DFT results

| Formula | Space group | Method | Result |
|---|---|---|---|
| Mo3IrPtAl3 | P3, trigonal | PET-OMAD-S (machine-learned potential) | volume of the unit cell (Z = 3) 354.8 Å³; volume per atom 14.78 Å³ |
| BaCaTi2O6 | Pm | PBEsol | unit cell volume (10 atoms) 121.6 Å³; volume per atom 12.16 Å³ |